Calculated properties

Task: estimate the r2SCAN+rVV10 result for triclinic Hg2RuBr8 (space group P-1, No. 2).
Answer: nearest-neighbour Ru–Br distance 2.47 Å and nearest-neighbour Hg–Br distance 2.67 Å

Task: estimate the PBEsol result for orthorhombic LaCo3Pd2 (space group Cmmm, No. 65).
Answer: lowest optical-branch frequency at the BZ center (negative for an imaginary mode) 78.10 1/cm

Task: estimate the r2SCAN with spin–orbit coupling result for free carriers (electrons) in orthorhombic Ca3BiSb (space group Pmmn, No. 59) (remark: The undoped crystal's own electrons and holes change the coefficient by 10 μV/K or more up to 10¹⁸ per cm³ at 600 K and up to 10¹⁹ at 900 K, and the second set's often at heavier doping and lower temperature too. Those values hang on the gap, and on giving electrons and holes the same relaxation time. r2SCAN usually makes a gap too narrow).
Answer: max. power factor/τ (T = 300 K) 17 ×10¹⁰ W/(m K² s), max. power factor/τ (T = 600 K) 34 ×10¹⁰ W/(m K² s) and max. power factor/τ (T = 900 K) 48 ×10¹⁰ W/(m K² s)

Task: estimate the r2SCAN result for L21 Co2ZrAl.
Answer: d ln M/d ln V 1.74 and bulk modulus B 150 GPa